Calculated properties

triclinic potassium mercury plutonium oxide K₂HgPu₃O₁₂ (space group No. 2)
functional: r2SCAN+U
K 3p orbital occupancy per atom: 6.0
centroid of the occupied K 3p PDOS (E_VBM = 0): -11.89 eV
Hg 5d orbital occupancy per atom: 9.7
centroid of the occupied Hg 5d PDOS (E_VBM = 0): -5.25 eV
Pu 6d orbital occupancy per atom: 1.6
centroid of the occupied Pu 6d PDOS (E_VBM = 0): -3.47 eV

monoclinic Mg-In-Sn compound Mg₃InSn (space group No. 11)
functional: r²SCAN
In 5s orbital occupancy per atom: 1.6
E_F-referenced center of mass of the occupied In 5s partial DOS: -5.49 eV
In 5p orbital occupancy per atom: 3.1
E_F-referenced center of mass of the occupied In 5p partial DOS: -2.73 eV
Sn 5s orbital occupancy per atom: 1.8
E_F-referenced center of mass of the occupied Sn 5s partial DOS: -7.08 eV

monoclinic magnesium platinum germanide Mg₂PtGe₂ (space group No. 12)
functional: r²SCAN
Pt 5d orbital occupancy per atom: 9.1
E_F-referenced center of mass of the occupied Pt 5d partial DOS: -4.21 eV
Ge 4s orbital occupancy per atom: 1.6
E_F-referenced center of mass of the occupied Ge 4s partial DOS: -9.04 eV
Ge 4p orbital occupancy per atom: 3.4
E_F-referenced center of mass of the occupied Ge 4p partial DOS: -3.61 eV

Y2MoRu5B2 (space group P4/mbm)
functional: r²SCAN
B 2p orbital occupancy per atom: 2.4
E_F-referenced center of mass of the occupied B 2p partial DOS: -3.69 eV

BaGeO3 (space group C2/c)
functional: r²SCAN
Ba 5p orbital occupancy per atom: 5.9
centroid of the occupied Ba 5p PDOS (E_VBM = 0): -10.65 eV
Ge 4s orbital occupancy per atom: 0.5
centroid of the occupied Ge 4s PDOS (E_VBM = 0): -6.76 eV
Ge 4p orbital occupancy per atom: 1.0
centroid of the occupied Ge 4p PDOS (E_VBM = 0): -3.65 eV

tetragonal rubidium thallium neptunium oxide Rb₂TlNpO₆ (space group No. 139)
functional: r²SCAN
Rb 4p orbital occupancy per atom: 5.9
centroid of the occupied Rb 4p PDOS (E_VBM = 0): -8.83 eV
Tl 6s orbital occupancy per atom: 0.9
centroid of the occupied Tl 6s PDOS (E_VBM = 0): -5.01 eV
Tl 6p orbital occupancy per atom: 0.7
centroid of the occupied Tl 6p PDOS (E_VBM = 0): -2.96 eV

VCoIrAl (space group F-43m)
functional: r²SCAN
V 3d orbital occupancy per atom: 3.9
E_F-referenced center of mass of the occupied V 3d partial DOS: -2.45 eV
Co 3d orbital occupancy per atom: 7.8
E_F-referenced center of mass of the occupied Co 3d partial DOS: -2.22 eV
Ir 5d orbital occupancy per atom: 8.0
E_F-referenced center of mass of the occupied Ir 5d partial DOS: -3.82 eV

tetragonal barium gold arsenide Ba₂Au₇As (space group No. 115)
functional: r²SCAN
Ba 5p orbital occupancy per atom: 6.0
E_F-referenced center of mass of the occupied Ba 5p partial DOS: -13.69 eV
Au 5d orbital occupancy per atom: 9.8
E_F-referenced center of mass of the occupied Au 5d partial DOS: -4.20 eV
As 4s orbital occupancy per atom: 1.9
E_F-referenced center of mass of the occupied As 4s partial DOS: -11.05 eV

monoclinic RbUSe₂F (space group No. 11)
functional: r2SCAN+rVV10
Rb 4p orbital occupancy per atom: 6.0
centroid of the occupied Rb 4p PDOS (E_VBM = 0): -10.98 eV
U 6d orbital occupancy per atom: 1.8
centroid of the occupied U 6d PDOS (E_VBM = 0): -3.28 eV
U 5f orbital occupancy per atom: 2.8
centroid of the occupied U 5f PDOS (E_VBM = 0): -0.96 eV

hexagonal perovskite Ba₃MgSb₂O₉
functional: r²SCAN
Ba 5p orbital occupancy per atom: 5.9
centroid of the occupied Ba 5p PDOS (E_VBM = 0): -10.50 eV
Sb 5s orbital occupancy per atom: 0.7
centroid of the occupied Sb 5s PDOS (E_VBM = 0): -7.48 eV
Sb 5p orbital occupancy per atom: 1.1
centroid of the occupied Sb 5p PDOS (E_VBM = 0): -4.11 eV

BaAsN (space group C2/m)
functional: r2SCAN+rVV10
N 2p orbital occupancy per atom: 3.3
E_F-referenced center of mass of the occupied N 2p partial DOS: -7.35 eV

tetragonal La-Ag-Ga-Sn compound La₂Ag₄Ga₃Sn (space group No. 115)
functional: r²SCAN
Ga 4s orbital occupancy per atom: 1.3
E_F-referenced center of mass of the occupied Ga 4s partial DOS: -6.28 eV
Ga 4p orbital occupancy per atom: 2.4
E_F-referenced center of mass of the occupied Ga 4p partial DOS: -2.34 eV
Sn 5s orbital occupancy per atom: 1.4
E_F-referenced center of mass of the occupied Sn 5s partial DOS: -7.56 eV

tetragonal iron vanadium selenide FeVSe₂ (space group No. 115)
functional: r2SCAN+rVV10
Fe 3d orbital occupancy per atom: 6.6
E_F-referenced center of mass of the occupied Fe 3d partial DOS: -2.95 eV
V 3d orbital occupancy per atom: 3.9
E_F-referenced center of mass of the occupied V 3d partial DOS: -2.29 eV
Se 4p orbital occupancy per atom: 4.5
E_F-referenced center of mass of the occupied Se 4p partial DOS: -3.81 eV

monoclinic strontium indium hafnium oxide Sr₂InHfO₆ (space group No. 14)
functional: r²SCAN
O 2p orbital occupancy per atom: 5.0
E_F-referenced center of mass of the occupied O 2p partial DOS: -1.51 eV

K2AgGeBr5 (space group Cmc21)
functional: r2SCAN+rVV10
Ge 4p orbital occupancy per atom: 1.6
Br 4p orbital occupancy per atom: 5.5
centroid of the occupied Br 4p PDOS (E_VBM = 0): -2.42 eV

tetragonal La-Sc-Al compound LaScAl (space group No. 129)
functional: r²SCAN
La 5d orbital occupancy per atom: 2.3
E_F-referenced center of mass of the occupied La 5d partial DOS: -1.21 eV
La 4f orbital occupancy per atom: 0.1
E_F-referenced center of mass of the occupied La 4f partial DOS: -0.86 eV
Sc 3d orbital occupancy per atom: 1.8
E_F-referenced center of mass of the occupied Sc 3d partial DOS: -1.30 eV